Computed values

1. HfMoCN (space group P3m1, No. 156), Na-for-Hf substitution, 1 in 9: DFT (PBEsol) substitution energy 3.13 eV
2. LiH2N (space group C2, No. 5), Cd-for-Li substitution (4-fold site), 1 in 8: MACE-MPA-0 (machine-learned potential) substitution energy 1.95 eV
3. Ga3NAs2 (space group P3m1, No. 156), Se-for-As substitution (site 1 of 2), 1 in 8: DFT-LDA substitution energy -0.35 eV
4. ZrMoN2 (space group P-6m2, No. 187), O-for-N substitution, 1 in 18: r2SCAN+D3(BJ) substitution energy -1.01 eV
5. YAuGe (space group Cmc21, No. 36), Lu-for-Y substitution, 1 in 8: DFT (PBE) substitution energy 0.32 eV
6. InAlTe3 (space group R-3, No. 148), Pb-for-Al substitution, 1 in 6: rev-vdW-DF2 (remark: doubtful: it includes the strain energy of another functional's geometry) substitution energy 1.25 eV
7. BaN2 (space group C2/c, No. 15), C-for-N substitution, 1 in 16: DFT-LDA (remark: doubtful: it includes the strain energy of another functional's geometry) substitution energy 1.33 eV
8. MoSSe (space group Pm, No. 6), Sb-for-Se substitution (site 2 of 4), 1 in 8: DFT-LDA substitution energy 1.96 eV
9. GaSe (space group P-6m2), Fe substituting for Ga (site 2 of 2), 1 in 16: SevenNet-l3i5+D3(BJ) (machine-learned potential) substitution energy 1.47 eV
10. rock-salt LiBr (space group Fm-3m), S substituting for Br, 1 in 16: DFT (PBEsol) substitution energy 2.96 eV
11. SnSi9 (space group R3m), Sb substituting for Sn, 1 in 4: rev-vdW-DF2 (remark: doubtful: it includes the strain energy of another functional's geometry) substitution energy 0.48 eV
12. W2SSe3 (space group P3m1, No. 156), vanadium-for-W substitution (next to 3 S and 3 Se), 1 in 8: PET-OMAD-S+D3(BJ) (machine-learned potential) substitution energy -0.59 eV
13. HfZrN2 (space group P-6m2, No. 187), Sc-for-Zr substitution, 1 in 9: vdW-DF-C09 (remark: doubtful: it includes the strain energy of another functional's geometry) substitution energy -0.22 eV
14. ThRu2Ge2 (space group I4/mmm, No. 139), Sn-for-Ge substitution, 1 in 10: r2SCAN meta-GGA substitution energy 1.07 eV
15. ZrTaTe4 (space group P-3m1, No. 164), Cr-for-Ta substitution, 1 in 4: rev-vdW-DF2 substitution energy 0.46 eV
16. MgZn2O3 (space group P3m1, No. 156), N-for-O substitution (next to 3 Mg and 1 Zn), 1 in 12: r2SCAN meta-GGA substitution energy 5.89 eV